DFT results

Sr4BiSbO [I4mm] by DFT (r2SCAN) (remark: signs depend on the cell's orientation) -> SHG coefficient d33 9.76 pm/V, SHG coefficient d31 -7.72 pm/V
cesium manganese vanadium sulfide Cs2MnVS4 [Fddd] by r2SCAN+rVV10 -> heat of formation -1.35 eV atom⁻¹
Fm-3m TiN(100) on Fm-3m PbTe(100) by r2SCAN+rVV10 (remark: this method failed a lab check: work of separation) -> work of separation W_sep 0.66 J/m²
MgZn2N2 [P-3m1], N on Zn's site by r2SCAN with HSE06 band edges (remark: further charges may be stable) -> E(3+/0) - E_VBM 0.42 eV, E_CBM - E(3+/0) 1.03 eV, E(0/-) - E_VBM 0.87 eV, E_CBM - E(0/-) 0.58 eV
Ni2In-type strontium fluoride [P63/mmc], conduction electrons by r2SCAN+SOC -> peak τ-scaled power factor σS²/τ at 900 K under the constraint abs(S) ≥ 100 μV K⁻¹ 17 ×10¹⁰ W/(m K² s)
Mg3Se2S [Pm] by DFT (PBEsol) -> volume 24.9 Å^3/atom
wurtzite-kesterite Ag2ZnSiS4, -2% uniaxial strain along [001] by DFT (LDA) -> volume 19.8 Å^3/atom
YCdNS [R-3m], on the lattice of YZnNS by MVS -> calculated bandgap 0.82 eV
niobium iron germanide NbFeGe [Pnma] by DFT (r2SCAN) -> net magnetic moment μ 0.00 μB/atom
BaAu2Ga [Pmmn] by DFT (r2SCAN) -> interband imaginary permittivity ε″ at 3 eV 7.5, interband imaginary permittivity ε″ at 5 eV 5.6
ordered Cd0.75Zn0.25S [P-43m] by MS-PBEl -> calculated bandgap 1.63 eV
magnesium zinc telluride Mg2ZnTe3 [Cc] by phonons at Γ and the response to a field (r2SCAN) -> static dielectric constant used in AMSET 8.3, effective PO phonon energy ħω_PO 30 meV